Computed values

| crystal | space group | functional | result |
|---|---|---|---|
| Mg3 N4 Si1 Sr1 | Cm, no. 8 | PET-OMat-S (machine-learned potential) | arithmetic mean of the Voigt and Reuss shear moduli 75.62 GPa; E_VRH 184.3 GPa; polycrystalline Poisson's ratio ν (Hill average) 0.219; longitudinal acoustic velocity (polycrystalline average) 7.751 km/s; shear sound speed (polycrystalline) 4.651 km/s; Debye temperature from elastic constants 652.9 K |
| Cu7 Nb1 | Fm-3m, no. 225 | MACE-MPA-0 (machine-learned potential) | arithmetic mean of the Voigt and Reuss shear moduli 43.73 GPa; E_VRH 118.5 GPa; single-crystal elastic constant C11 163.7 GPa; single-crystal elastic constant C12 122.7 GPa; single-crystal elastic constant C44 72.18 GPa; polycrystalline Poisson's ratio ν (Hill average) 0.355 |
| ordered ZnS0.8Te0.2 | P3m1, no. 156 | GGA-PBEsol | arithmetic mean of the Voigt and Reuss shear moduli 30.89 GPa; E_VRH 80.78 GPa; single-crystal elastic constant C11 113.8 GPa; single-crystal elastic constant C12 50.95 GPa; single-crystal elastic constant C13 40.85 GPa; single-crystal elastic constant C33 137.0 GPa |
| ordered Sc0.5In0.25Al0.25N | Pm, no. 6 | GAM | arithmetic mean of the Voigt and Reuss shear moduli 62.08 GPa; E_VRH 161.3 GPa; median energy of optical excitations 5.656 eV; polycrystalline Poisson's ratio ν (Hill average) 0.299; longitudinal acoustic velocity (polycrystalline average) 7.119 km/s; shear sound speed (polycrystalline) 3.813 km/s |
| K2NiF4-type Ba2ZrO4 | - | GGA-PBEsol | arithmetic mean of the Voigt and Reuss shear moduli 59.28 GPa; E_VRH 152.4 GPa; single-crystal elastic constant C11 232.1 GPa; single-crystal elastic constant C12 57.41 GPa; single-crystal elastic constant C13 71.07 GPa |
| Os3 P2 Ti2 | R3m, no. 160 | GGA-PBEsol | arithmetic mean of the Voigt and Reuss shear moduli 70.25 GPa; E_VRH 192.4 GPa; single-crystal elastic constant C11 362.6 GPa; single-crystal elastic constant C12 198.6 GPa; single-crystal elastic constant C13 199.1 GPa; single-crystal elastic constant C33 297.6 GPa |
| Br2 Hf2 Hg1 I2 | C2/m, no. 12 | PET-OMAD-S (machine-learned potential) | arithmetic mean of the Voigt and Reuss shear moduli 10.18 GPa; E_VRH 24.96 GPa; polycrystalline Poisson's ratio ν (Hill average) 0.226; longitudinal acoustic velocity (polycrystalline average) 1.967 km/s; shear sound speed (polycrystalline) 1.171 km/s; Debye temperature from elastic constants 122.8 K |
| As3 Mg2 Nb1 | Cmc2_1, no. 36 | PET-MAD-S 1.6+D3(BJ) (machine-learned potential) | arithmetic mean of the Voigt and Reuss shear moduli 17.15 GPa; E_VRH 47.15 GPa; maximum zone-centre phonon frequency ω_max of the modelled cell 281.1 cm^-1; polycrystalline Poisson's ratio ν (Hill average) 0.375; longitudinal acoustic velocity (polycrystalline average) 4.455 km/s; shear sound speed (polycrystalline) 1.994 km/s |